First-principles data

| Crystal | Space group | Case | Method | Result | experiment |
|---|---|---|---|---|---|
| monoclinic Ba₅Bi₂O₁₀ | Cc, no. 9 | (010) face, top layer Ba₂O₂, then O, from the bulk band edges | DFT-HSE06 | surface electron affinity (EA) 2.10 eV | - |
| rhombohedral Ca₂Fe₂Ni₁₅ | R-3m, no. 166 | - | DFT-r2SCAN | magnetization 0.72 T; spin polarization ratio at the Fermi level -67 % | - |
| rhombohedral BaTiO3 | R3m | -2.4% uniaxial strain along [1-100] | DFT-r2SCAN | calculated min. direct gap 2.972 eV | unstrained BaTiO3 (tetragonal, P4mm): smallest direct gap 3.05 eV (single crystal, 298 K, from k^2 extrapolation, optical absorption edge) |
| hexagonal KHgAs | P6₃/mmc, no. 194 | - | r2SCAN+rVV10 | rigidity modulus 20 GPa; E 49 GPa | - |